Computed values

1. berthierite (FeSb<sub>2</sub>S<sub>4</sub>): revTPSS net magnetic moment μ 0.00 μB/atom
2. Pd<sub>3</sub>CoTi<sub>2</sub>Ge<sub>3</sub> (Amm2): HSE06 net magnetic moment μ 0.44 μB/atom
3. Pt<sub>4</sub>Co (I4/mmm): HSE06 net magnetic moment μ 0.81 μB/atom
4. SnMnKCl<sub>5</sub> (C2/c): r²SCAN+U+rVV10 net magnetic moment μ 0.00 μB/atom